AsTe (Fm-3m) | r2SCAN+rVV10 | mean atomic volume 25.4 Å³ per atom
Ba2ZrTiO6 (Fm-3m), substitutional Nb on the Ti site | r2SCAN with HSE06 band edges (remark: further charges may be stable) | no. of unpaired electrons for defect charge +1 0.00 | no. of unpaired electrons for defect charge 0 1